| Crystal | Symmetry | System | Method | a-axis lattice thermal conductivity of a single 100 nm grain [W/(m·K)] | Phonon thermal conductivity in the b direction inside one 100 nm grain [W/(m·K)] | κ_L ∥ c (within one 100 nm grain) [W/(m·K)] |
|---|---|---|---|---|---|---|
| Ca3HfZr2N6 | C2/m | at 300 K | DFT-r2SCAN | 4.3 | 8.0 | 4.2 |
| MnInCrS4 | Imma | at 300 K | DFT-r2SCAN | 4.4 | 3.8 | 3.4 |